DFT results

CaGeO₃ (calcium metagermanate) [P1̄], germanium on the calcium site (GeCa), Wyckoff position 2i (0.07, 0.43, 0.17), at the chemical potential limit that most favours the defect / r2SCAN with HSE06 band edges (remark: further charges may be stable) / defect formation energy at mid-gap: 0.27 eV
KNa3In9 [Cmce] / r2SCAN meta-GGA / ΔEf: -0.27 eV atom⁻¹